- Sr5(PO4)3(OH) (P63, no. 173): r2SCAN ⟨V_Bader⟩(Sr) 16.7 Å^3, ⟨V_Bader⟩(H) 3.8 Å^3, ⟨V_Bader⟩(P) 2.8 Å^3, ⟨V_Bader⟩(O) 15.9 Å^3
- Ti2Zn5Ge (Pbam, no. 55): r2SCAN ⟨V_Bader⟩(Ti) 10.8 Å^3, ⟨V_Bader⟩(Zn) 15.1 Å^3, ⟨V_Bader⟩(Ge) 19.4 Å^3
- Sc2AuGa2 (P4/mbm): r2SCAN ⟨V_Bader⟩(Sc) 12.0 Å^3, ⟨V_Bader⟩(Au) 27.9 Å^3, ⟨V_Bader⟩(Ga) 20.2 Å^3
- Sr2InAlS5 (Cmc21, no. 36): r2SCAN ⟨V_Bader⟩(Sr) 18.7 Å^3, ⟨V_Bader⟩(In) 15.6 Å^3, ⟨V_Bader⟩(Al) 5.2 Å^3, ⟨V_Bader⟩(S) 30.4 Å^3
- Gd3NiSi2 (Pnma): r2SCAN ⟨V_Bader⟩(Gd) 19.9 Å^3, ⟨V_Bader⟩(Ni) 18.0 Å^3, ⟨V_Bader⟩(Si) 28.4 Å^3
- TiTaFeRu (F-43m): r2SCAN ⟨V_Bader⟩(Ti) 9.4 Å^3, ⟨V_Bader⟩(Ta) 14.5 Å^3, ⟨V_Bader⟩(Fe) 14.3 Å^3, ⟨V_Bader⟩(Ru) 20.0 Å^3
- ScPaV2O8 (I-4): r2SCAN ⟨V_Bader⟩(Sc) 8.4 Å^3, ⟨V_Bader⟩(Pa) 14.4 Å^3, ⟨V_Bader⟩(V) 7.6 Å^3, ⟨V_Bader⟩(O) 12.0 Å^3
- Ba3P2 (P-3m1, no. 164): r²SCAN+rVV10 ⟨V_Bader⟩(Ba) 29.8 Å^3, ⟨V_Bader⟩(P) 43.3 Å^3
- orthorhombic MgSiN2 (Pna21, no. 33): r2SCAN ⟨V_Bader⟩(Mg) 5.2 Å^3, ⟨V_Bader⟩(Si) 3.2 Å^3, ⟨V_Bader⟩(N) 17.0 Å^3
- SrYAuTe2S (Cmcm): r²SCAN+rVV10 ⟨V_Bader⟩(Sr) 19.6 Å^3, ⟨V_Bader⟩(Y) 15.5 Å^3, ⟨V_Bader⟩(Au) 24.1 Å^3, ⟨V_Bader⟩(Te) 39.0 Å^3, ⟨V_Bader⟩(S) 25.8 Å^3
- Fe2Pt8Cu (C2/m, no. 12): r2SCAN ⟨V_Bader⟩(Fe) 9.5 Å^3, ⟨V_Bader⟩(Pt) 16.4 Å^3, ⟨V_Bader⟩(Cu) 10.3 Å^3
- monoclinic L-histidine (C6H9N3O2): r²SCAN+rVV10 ⟨V_Bader⟩(C) 7.9 Å^3, ⟨V_Bader⟩(H) 4.6 Å^3, ⟨V_Bader⟩(O) 17.4 Å^3, ⟨V_Bader⟩(N) 14.5 Å^3
- K2RuO3(OH)2 (P212121, no. 19): r2SCAN ⟨V_Bader⟩(K) 19.4 Å^3, ⟨V_Bader⟩(Ru) 11.3 Å^3, ⟨V_Bader⟩(O) 17.0 Å^3, ⟨V_Bader⟩(H) 2.0 Å^3
- La2Rh4In3 (Cmce): r2SCAN ⟨V_Bader⟩(La) 21.5 Å^3, ⟨V_Bader⟩(Rh) 21.0 Å^3, ⟨V_Bader⟩(In) 19.4 Å^3
- FePdBr7 (Pc, no. 7): r²SCAN+U+rVV10 ⟨V_Bader⟩(Fe) 12.6 Å^3, ⟨V_Bader⟩(Pd) 14.7 Å^3, ⟨V_Bader⟩(Br) 34.9 Å^3
- CoAuSe2 (P63/mmc): r2SCAN ⟨V_Bader⟩(Co) 10.2 Å^3, ⟨V_Bader⟩(Au) 26.6 Å^3, ⟨V_Bader⟩(Se) 21.0 Å^3
- CaLaCuS3 (Pnma, no. 62): r2SCAN ⟨V_Bader⟩(Ca) 13.7 Å^3, ⟨V_Bader⟩(La) 20.4 Å^3, ⟨V_Bader⟩(Cu) 13.4 Å^3, ⟨V_Bader⟩(S) 26.7 Å^3
- Sc6RuCu (I4/mmm, no. 139): r2SCAN ⟨V_Bader⟩(Sc) 18.6 Å^3, ⟨V_Bader⟩(Ru) 32.1 Å^3, ⟨V_Bader⟩(Cu) 24.1 Å^3
- C15H11BrN2O (P-1, no. 2): r²SCAN+rVV10 ⟨V_Bader⟩(C) 10.0 Å^3, ⟨V_Bader⟩(H) 6.0 Å^3, ⟨V_Bader⟩(O) 18.0 Å^3, ⟨V_Bader⟩(N) 14.9 Å^3, ⟨V_Bader⟩(Br) 34.1 Å^3
- MgPtO2 (Cmmm, no. 65): r2SCAN ⟨V_Bader⟩(Mg) 4.6 Å^3, ⟨V_Bader⟩(Pt) 16.2 Å^3, ⟨V_Bader⟩(O) 12.0 Å^3
- La2AgAu3In4 (P-4m2): r2SCAN ⟨V_Bader⟩(La) 24.6 Å^3, ⟨V_Bader⟩(Ag) 22.5 Å^3, ⟨V_Bader⟩(Au) 27.9 Å^3, ⟨V_Bader⟩(In) 21.6 Å^3
- GeAs2-type SiP2: r²SCAN+rVV10 ⟨V_Bader⟩(Si) 9.0 Å^3, ⟨V_Bader⟩(P) 26.5 Å^3
- La2Pt2Ag (P4/mbm, no. 127): r2SCAN ⟨V_Bader⟩(La) 21.2 Å^3, ⟨V_Bader⟩(Pt) 26.6 Å^3, ⟨V_Bader⟩(Ag) 25.8 Å^3
- Rb2SiCl6 (Fm-3m, no. 225): r²SCAN+rVV10 ⟨V_Bader⟩(Rb) 25.8 Å^3, ⟨V_Bader⟩(Si) 4.3 Å^3, ⟨V_Bader⟩(Cl) 28.9 Å^3
- Mg2PtZn (I-4m2, no. 119): r2SCAN ⟨V_Bader⟩(Mg) 5.8 Å^3, ⟨V_Bader⟩(Pt) 32.6 Å^3, ⟨V_Bader⟩(Zn) 19.5 Å^3
- CsGaAsH (P3m1, no. 156): r²SCAN+rVV10 ⟨V_Bader⟩(Cs) 35.5 Å^3, ⟨V_Bader⟩(Ga) 17.4 Å^3, ⟨V_Bader⟩(As) 33.9 Å^3, ⟨V_Bader⟩(H) 9.4 Å^3
- ScTc2Be9 (P63/mmc): r2SCAN ⟨V_Bader⟩(Sc) 10.2 Å^3, ⟨V_Bader⟩(Tc) 21.8 Å^3, ⟨V_Bader⟩(Be) 6.1 Å^3
- La5Mg8Ge8 (C2/m, no. 12): r2SCAN ⟨V_Bader⟩(La) 24.3 Å^3, ⟨V_Bader⟩(Mg) 7.5 Å^3, ⟨V_Bader⟩(Ge) 40.9 Å^3
- CaY2Zn9 (R-3m): r2SCAN ⟨V_Bader⟩(Ca) 14.3 Å^3, ⟨V_Bader⟩(Y) 16.8 Å^3, ⟨V_Bader⟩(Zn) 18.7 Å^3
- Ac2PbAt2 (R-3m, no. 166): r²SCAN+rVV10 ⟨V_Bader⟩(Ac) 29.8 Å^3, ⟨V_Bader⟩(Pb) 51.3 Å^3, ⟨V_Bader⟩(At) 58.7 Å^3
- C2H8AsNO6 (P21/c): r²SCAN+rVV10 ⟨V_Bader⟩(C) 6.7 Å^3, ⟨V_Bader⟩(H) 2.8 Å^3, ⟨V_Bader⟩(As) 8.0 Å^3, ⟨V_Bader⟩(O) 16.9 Å^3, ⟨V_Bader⟩(N) 12.4 Å^3
- MgPdF6 (R-3, no. 148): r2SCAN ⟨V_Bader⟩(Mg) 4.5 Å^3, ⟨V_Bader⟩(Pd) 10.2 Å^3, ⟨V_Bader⟩(F) 13.5 Å^3